r²SCAN+rVV10 run on Mg5N2TeBr2 (space group I4/mmm) finished: total spin moment per formula unit = 0.00 μB
r²SCAN+rVV10 run on vacancy-ordered double perovskite rubidium hexabromoplatinate finished: total spin moment per formula unit = 0.00 μB